Calculated properties

r²SCAN predicts that tetragonal CaBeSi (#129) has a magnetic moment of 0.00 μB per formula unit. HSE06 predicts that orthorhombic Sn₂As₃P (#55) has a magnetic moment of 0.00 μB per formula unit. PBE predicts that TlSe-type KInS₂ (#140) has a magnetic moment of 0.00 μB/formula unit. r²SCAN gives monoclinic Gd(OH)Se (#11) a total spin moment of 0.00 μB per formula unit. optPBE-vdW predicts that cubic Au₂CoSn (#225) (remark: not the ground state; doubtful) has a total spin moment of 1.78 μB/formula unit. PBEsol gives Mo12Co3Ir (Fm-3) (remark: another spin order may be lower) a magnetic moment per formula unit of 3.81 μB. r²SCAN gives Cu3Fe3Se8 (R-3m) (remark: the magnetic order is undecided) a magnetic moment per formula unit of 2.84 μB. r²SCAN predicts that tetragonal LaAgSe₂ (#113) has a total magnetic moment of 0.00 μB/formula unit. r²SCAN gives orthorhombic CoPd₂ (#71) a total magnetization per formula unit of 2.74 Bohr magnetons. r2SCAN+rVV10 predicts that orthorhombic SrGe₂O₃ (#63) has a total magnetic moment of 0.00 μB per formula unit. r²SCAN gives Ba2Mn2As2O (C2/m) a net magnetic moment of 0.00 μB per formula unit. r²SCAN gives rhombohedral LaAcB₄C₂ (#166) a net magnetic moment of 0.00 μB per formula unit. LDA predicts that TiAuCl6 (P-1) has a magnetic moment of 0.00 μB/formula unit. r²SCAN predicts that monoclinic Sr₂NdRuO₆ (#7) (remark: 4f moments left out) has a total magnetic moment per formula unit of 0.00 μB. optB86b-vdW+SOC predicts that tetragonal TiCo₄Ge₃ (#139) (remark: another spin order may be lower) has a magnetic moment per formula unit of 2.58 μB. PBE predicts that orthorhombic Ni₃Fe (#59) has a total magnetic moment of 4.63 μB/formula unit.